DFT results

| crystal | symmetry | theory | remark | unit cell volume [Å³] | number of atoms in the cell |
|---|---|---|---|---|---|
| Na4IrS4 | C2/m | PBEsol | not the ground state | 388.2 | 18 |